Simulation summary

* ZrNb2CN2 [P3m1, #156]: DFT (r2SCAN) unit cell volume (Z = 1) 68.30 Å³
* Cs4Au6S5 [P31m, #157]: DFT (r2SCAN) unit cell volume (15 atoms) 501.6 Å³
* HfZrCoNi [Amm2, #38]: DFT (r2SCAN) unit cell volume (Z = 2) 128.0 Å³
* BaFe2Se4 [P6322, #182]: DFT-PBEsol unit cell volume 397.1 Å³, number of formula units Z 2
* D022 TaNi3 [I4/mmm, #139]: DFT-PBEsol unit cell volume 95.22 Å³, number of formula units Z 2
* MgCu2-type ZrZn2: DFT-PBEsol unit cell volume 386.4 Å³, number of formula units Z 8
* ScZrP2 [P4/mmm, #123]: DFT (r2SCAN) unit cell volume 74.32 Å³, number of formula units Z 1
* Nb2TaCo3 [Cm, #8]: DFT-PBEsol unit cell volume 332.8 Å³, number of formula units Z 4, volume per atom 13.87 Å³